When ZrVB2 in P4/mmm is calculated with SevenNet-l3i5 (machine-learned potential), the unit cell volume (Z = 1) is 50.63 Å³ and the volume per atom is 12.66 Å³.
We ran GGA-PBEsol on Mg$_3$Li$_2$Au in P-3m1 and found that its unit cell volume (6 atoms) is 107.2 Å³.
We ran HISS on Mg$_2$SnPbPAs$_3$ in P1 and found that its cell volume is 217.8 Å³ and its number of formula units Z is 1.
When ordered Zr$_{1.75}$Ti$_{0.25}$Ni in Imma is calculated with r2SCAN meta-GGA, the unit cell volume (48 atoms) is 866.9 Å³ and the volume per atom is 18.06 Å³.
When TiNbO$_4$ in C2/m is calculated with r2SCAN meta-GGA, the unit cell volume is 306.7 Å³, the number of atoms in the cell is 24 and the volume per atom is 12.78 Å³.
We ran GGA-PBE on BaTiO$_3$ in C222$_1$ and found that its unit cell volume is 828.3 Å³ and its number of formula units Z is 12.
When CsK$_2$Au$_3$Sb$_2$ in R-3m is calculated with PBEsol+D3, the unit cell volume (hexagonal axes) is 693.6 Å³ and the number of formula units Z is 3.
When VAlB in Cmcm is calculated with GGA-PBEsol, the unit cell volume is 129.1 Å³, the number of atoms in the cell is 12 and the volume per atom is 10.76 Å³.
We ran PET-MAD-S 1.6 (machine-learned potential) on SrCaF4 in Fd-3m and found that its unit cell volume (96 atoms) is 1426 Å³.
We ran SCAN on Ni$_2$CuSn in F-43m and found that its conventional cell volume (Z = 4) is 206.1 Å³ and its volume per atom is 12.88 Å³.
When HfZrZnIn in P4mm is calculated with HSE03, the unit cell volume is 80.07 Å³ and the number of atoms in the cell is 4.
When Mg4Ti3VN8 in R-3m is calculated with r2SCAN meta-GGA, the unit cell volume (hexagonal axes, Z = 3) is 463.2 Å³.